Compound & Space group & System & Theory & Remark & Result \\
\hline
Ba$_{2}$Pt$_{4}$SnGe$_{3}$ & P-4m2 & - & DFT (r2SCAN) & - & bare conduction-electron plasma energy E$_{p}$ 4.36 eV; lowest of the three principal unscreened plasma energies 2.95 eV; ħω of the lowest plasmon 12.49 eV; −ε$_{1}$/ε$_{2}$ at 633 nm 0.46; solar absorptance of an opaque sample 39 %; light transmittance τ$_{v}$ of a 10 nm layer 32 % \\
CuScS$_{2}$ & C2/m & - & DFT (r2SCAN) & - & bulk modulus divided by modulus of rigidity 1.85; longitudinal speed of sound 5.79 km s⁻¹; shear sound velocity 3.24 km s⁻¹; average sound velocity 3.61 km s⁻¹; Debye temperature 409 K; amorphous limit of the lattice thermal conductivity 0.99 W/m·K \\
GeV$_{2}$Br$_{6}$ & C2/m & - & hybrid DFT (HSE06) & - & maximum absolute local magnetic moment on V (atomic-sphere integration) 2.59 Bohr magnetons \\
Ba$_{2}$Cu$_{2}$O$_{5}$(011) surface & Pna2$_{1}$ & Ba termination above O, from the bulk band edges & DFT (r2SCAN) & - & surface ionization energy 3.76 eV \\
Zr$_{2}$Fe$_{3}$Ru & P6$_{3}$/mmc & - & DFT (r2SCAN) & - & N(E$_{F}$) 0.58 per eV per atom \\
SrNi$_{2}$Ir & R-3m & - & DFT (r2SCAN) & - & formation energy from the elements -0.16 eV/atom \\
LaRuSn$_{3}$(100) surface & Pm-3n & - & DFT (r2SCAN) & - & surface energy γ 0.98 J/m^2 \\
Cs3GdSb2O6 & P-3m1 & - & DFT (r2SCAN) & - & principal component of the electric field gradient at the gadolinium site 2.44 ×10²¹ V/m²; quadrupole asymmetry parameter for gadolinium 0.00; unsigned quadrupole coupling constant (QCC) of Gd 74.9 MHz; highest nuclear quadrupole resonance frequency of gadolinium 37.5 MHz; principal component of the electric field gradient at the antimony site -29.0 ×10²¹ V/m²; quadrupole asymmetry parameter for antimony 0.00 \\
ZnIn2Te3S & P1 & - & r²SCAN+rVV10 and r²SCAN & - & frequency of the strongest IR mode 288 1/cm; intensity of the strongest IR band 379 km/mol; combined IR intensity of all vibrational modes 1472 km/mol; highest LO frequency of the IR-active modes 307 1/cm \\
P$_{4}$O$_{9}$ (tetraphosphorus nonaoxide) & R-3c & - & hybrid DFT (HSE06) & - & calculated energy band gap 6.92 eV \\
NaSeH & R3m & - & DFT (r2SCAN) & - & average electron effective mass 0.29 m_e \\
Ba$_{2}$In$_{4}$Ga$_{3}$Sn & P-4m2 & - & DFT (r2SCAN) & - & optical reflectivity R at 450 nm 63 %; optical reflectivity R at 550 nm 60 %; optical reflectivity R at 633 nm 60 %; optical reflectivity R at 650 nm 60 % \\
Rb$_{2}$LuScS$_{4}$ & P2/m & - & MACE-MPA-0 (machine-learned potential) & without LO-TO splitting & top zone-centre optical mode 285 1/cm \\
Be$_{2}$SeS & I-42d & CB electrons & r²SCAN + spin-orbit coupling & - & absolute Seebeck coefficient S(T = 600 K) at doping level N = 1e+18 cm⁻³ -559 uV/K; absolute Seebeck coefficient S(T = 600 K) at doping level N = 1e+19 cm⁻³ -362 uV/K; absolute Seebeck coefficient S(T = 600 K) at doping level N = 1e+20 cm⁻³ -176 uV/K; absolute Seebeck coefficient S(T = 600 K) at doping level N = 1e+21 cm⁻³ -50 uV/K \\
TiNb$_{2}$B$_{4}$ & Immm & - & DFT-PBEsol & - & shear elastic modulus 228 GPa; elastic modulus (E) 535 GPa \\
CsNa$_{2}$P & R-3m & - & PET-OMat-S (machine-learned potential) & - & lowest q = 0 optical phonon frequency ν$_{opt}$ (minus sign if imaginary) 31.81 1/cm \\
Al$_{3}$Ni$_{4}$ & I4/mmm & - & DFT-PBEsol & - & average DOS within approximately ±0.2 eV of the Fermi level 0.619 states/eV per atom \\
TiIrPtZn & I-4m2 & - & DFT (r2SCAN) & - & avg. Im ε$_{inter}$ for λ from 800 to 2500 nm 13 \\
TaZnPd$_{6}$ & P-6m2 & - & PET-OMat-S (machine-learned potential) & - & C$_{44}$ 36.35 GPa; VRH Poisson's ratio 0.369; polycrystalline longitudinal sound velocity 4.564 km s⁻¹; isotropic aggregate V$_{S}$ 2.082 km s⁻¹; Debye temperature Θ$_{D}$ from the average sound velocity 281.7 K \\
TaNiSi & Pnma & - & DFT (r2SCAN) & - & imaginary part of the interband dielectric function at 0.5 eV 67; imaginary part of the interband dielectric function at 0.75 eV 35; imaginary part of the interband dielectric function at 1 eV 22; imaginary part of the interband dielectric function at 1.25 eV 19; imaginary part of the interband dielectric function at 1.5 eV 20; imaginary part of the interband dielectric function at 2 eV 21 \\
P-6m2 InSe(0001) on R-3m KNdTe2(0001) & - & - & r²SCAN+rVV10 with HSE06 band edges & 4f levels left out & valence-band edge of InSe above that of KNdTe$_{2}$ -1.61 eV; conduction-band edge of InSe above that of KNdTe$_{2}$ -2.09 eV \\
BaSrMgSi$_{2}$O$_{7}$ & P2$_{1}$ & lithium at the strontium position (LiSr) & DD-RSH-CAM & further charges may be stable & acceptor level (0/-) above E$_{v}$ 2.75 eV; acceptor level (0/-) below E$_{c}$ 5.87 eV \\
antiperovskite Mn3SnN & Pm-3m & - & DFT (r2SCAN) & - & shear elastic modulus 59 GPa; elastic modulus (E) 145 GPa \\
La2Pt2O5 & P42/m & - & DFT (r2SCAN) & - & basal-plane hole effective mass 5.2 m_e; hole effective mass along the c axis 4.8 m_e \\